Computed values

Crystal  Space group  Case  Functional  Remark  Result
CaAu2Ga4  Pnma  -  DFT (r2SCAN)  -  average Bader volume of Ca 13.4 Å3; average Bader volume of Au 25.1 Å3; average Bader volume of Ga 16.9 Å3
Sr3AlSbO7  I4mm  -  DFT (r2SCAN)  -  per-atom electron population of the occupied Al(3p) states 0.7; centroid of the occupied Al 3p PDOS (E_VBM = 0) -3.65 eV; per-atom electron population of the occupied Sb(5s) states 0.6; centroid of the occupied Sb 5s PDOS (E_VBM = 0) -9.58 eV; per-atom electron population of the occupied Sb(5p) states 1.0; centroid of the occupied Sb 5p PDOS (E_VBM = 0) -6.41 eV
Ba3ZnON2  P4/mmm  vacancy on the nitrogen sublattice (V_N)  DD-RSH-CAM  further charges may be stable  (2+/+) double donor level above the valence band 0.21 eV; (2+/+) double donor level below the conduction band 1.56 eV; (+/0) donor level above the valence band 1.77 eV; (+/0) donor level below the conduction band 0.00 eV
Mg2C3  C2/m  -  DFT (r2SCAN)  -  phonon free energy F_ph(50 K) 93 meV per atom; phonon free energy F_ph(100 K) 93 meV per atom; phonon free energy F_ph(200 K) 87 meV per atom; phonon free energy F_ph(298 K) 75 meV per atom; phonon free energy F_ph(600 K) 5 meV per atom; phonon free energy F_ph(1000 K) -139 meV per atom
Nd2O2Te  I4/mmm  -  DFT (r2SCAN)  -  density-of-states mass of conduction electrons 7.0 m0; electron effective density of states (Nc) at 300 K 4.6e+20 per cm³; energy separation to the next conduction band 1.17 eV; effective mass of a hole (m*_h) 0.52 m0; m_h* (DOS) 2.7 m0; 300 K effective density of valence-band states N_V 1.1e+20 per cm³
Gd3NSe3  Pnma  -  DFT (r2SCAN)  -  bulk modulus 62 GPa
ZrCo2Zn  Fm-3m  -  DFT (r2SCAN)  -  11 component of the elastic stiffness tensor in Voigt notation 201 GPa; 12 component of the elastic stiffness tensor in Voigt notation 95.1 GPa; 44 component of the elastic stiffness tensor in Voigt notation 82.0 GPa
Cs2NaSc3F12  R-3m  -  DFT (r2SCAN)  -  E_hull 22 meV per atom; E_coh 5.27 eV per atom; density ρ 3.34 g/cm³
La8Ti  I4/mmm  -  DFT (r2SCAN)  -  average Bader volume of La 34.7 Å3; average Bader volume of Ti 34.5 Å3
film of cubic Mo3Ga (111) on trigonal HfS2 (0001)  -  -  r2SCAN+rVV10  -  closest atomic contact across the interface 2.43 angstrom; interfacial dipole energy -1.14 eV
RbAuI2Br2  P21/c  -  r2SCAN+rVV10 shifted to the HSE06 gap  -  calculated energy difference ΔE (absorption onset minus band gap) 0.07 eV; direct absorption edge (α = 10 μm⁻¹) 1.75 eV; linear absorption coefficient (direct transitions, 589 nm) 31 per μm; ideal solar cell efficiency η (thickness L = 0.5 μm, direct absorption) 27.3 %
CaPO3F·2H2O  P-1  -  r2SCAN+rVV10  -  mean net atomic charge of Ca from Bader analysis 1.67 e; mean net atomic charge of H from Bader analysis 0.63 e; mean net atomic charge of P from Bader analysis 3.88 e; mean net atomic charge of O from Bader analysis -1.44 e; mean net atomic charge of F from Bader analysis -0.86 e
SrAg3F6  Cmmm  -  DFT (r2SCAN)  -  average volume per atom 16.9 Å³ per atom
NbRh2Hg  I4/mmm  -  DFT (r2SCAN)  -  minimum optical phonon frequency ω_min at the Γ point (imaginary modes negative) 95.60 cm-1
MgHf2B6  P6/mmm  -  DFT (PBEsol)  -  average volume per atom 9.6 Å³ per atom
BiPdTe  Pmn21  -  r2SCAN+rVV10  -  average Bader volume of Bi 27.6 Å3; average Bader volume of Pd 19.9 Å3; average Bader volume of Te 30.2 Å3
V2O5  P21/c  -  r2SCAN+rVV10 shifted to the HSE06 gap  -  direct absorption edge (α = 1 μm⁻¹) 3.24 eV; calculated energy difference ΔE (absorption onset minus band gap) 0.12 eV; direct absorption edge (α = 10 μm⁻¹) 3.46 eV; linear absorption coefficient (direct transitions, 589 nm) 0.00 per μm; ideal solar cell efficiency η (thickness L = 0.5 μm, direct absorption) 2.5 %
V4AgTe8  F-43m  (001) surface, 5.4 Å film  DFT (PBEsol)  -  D(E) averaged from about 0.2 eV below to about 0.2 eV above E_F 0.724 states/eV per atom; spin polarization near E_F -25.84 %; maximum atom-resolved spin moment 0.743 Bohr magnetons
Cu15Au4Ge  P4/mmm  -  DFT (r2SCAN)  -  copper 3d density of states at the Fermi energy per eV per copper atom 0.11; gold 5d density of states at the Fermi energy per eV per gold atom 0.088; germanium 4s density of states at the Fermi energy per eV per germanium atom 0.12; germanium 4p density of states at the Fermi energy per eV per germanium atom 0.61
La2ZnPtO6  R-3  -  DFT (r2SCAN)  -  E_hull 12 meV per atom; E_coh 5.65 eV per atom; density ρ 8.41 g/cm³; ΔE_f with SOC -2.457 eV per atom
Rb2NaBeF6  Fm-3m  -  LAK  doubtful: it includes the strain energy of another functional's geometry  E_form -2.85 eV per atom
minyulite (KAl2(PO4)2(OH)·4H2O)  -  -  r2SCAN+rVV10  -  root-mean-square displacement of K along one axis at 0 K 0.062 angstrom; root-mean-square displacement of Al along one axis at 0 K 0.045 angstrom; root-mean-square displacement of H along one axis at 0 K 0.137 angstrom; root-mean-square displacement of P along one axis at 0 K 0.040 angstrom; root-mean-square displacement of O along one axis at 0 K 0.060 angstrom
Ba2IrZn  R3m  -  r2SCAN+rVV10  -  average Bader volume of Ba 46.1 Å3; average Bader volume of Ir 32.9 Å3; average Bader volume of Zn 19.0 Å3
GeSi8C  R3m  -  DFT (PBEsol)  -  D(E) averaged from about 0.4 eV below to about 0.4 eV above E_F 0.091 states/eV per atom
La4O4TeS  Cmmm  biaxially strained by +0.8% in the (100) plane  hybrid DFT (HSE06)  -  calculated direct gap E_g,dir 3.375 eV
rock salt indium arsenide  Fm-3m  -3% [110] uniaxial strain  DFT (PBEsol)  -  D(E) averaged from about 0.2 eV below to about 0.2 eV above E_F 0.543 states/eV per atom; average band velocity magnitude at E_F 8.446 10⁵ m/s; tension-positive uniaxial stress -2.303 GPa
In7AlAs8  F-43m  -  DFT (r2SCAN)  -  temperature coefficient of the conduction band edge at 300 K (fixed lattice) -0.05 meV/K; conduction band edge shift due to zero-point motion in a fixed cell -9 meV; conduction band edge shift at 300 K (fixed lattice) -20 meV
Nb5PdAu4  P4/mmm  -  DFT (r2SCAN)  -  DOS at E_F 0.73 per eV per atom
PtAl6Si2  P-62m  -  DFT (r2SCAN)  -  ε_1 at 633 nm 11; imaginary part of the relative permittivity at 633 nm 46
Pm-3m Pd3Sn(110) on Fm-3m CrN(100)  -  -  r2SCAN+rVV10 with HSE06 band edges  this method failed a lab check: a barrier's change between two metals on one substrate  n-type SBH 0.45 eV; p-type SBH 1.17 eV
HfV4Mo5  P4/mmm  -  DFT (r2SCAN)  -  average Bader volume of Hf 14.5 Å3; average Bader volume of V 10.9 Å3; average Bader volume of Mo 18.5 Å3
Rh2NbIn  P4/mmm  -  DFT (r2SCAN)  -  rhodium 4d density of states at the Fermi energy per eV per rhodium atom 0.45; niobium 4d density of states at the Fermi energy per eV per niobium atom 1.11; indium 5s density of states at the Fermi energy per eV per indium atom 0.025; indium 5p density of states at the Fermi energy per eV per indium atom 0.12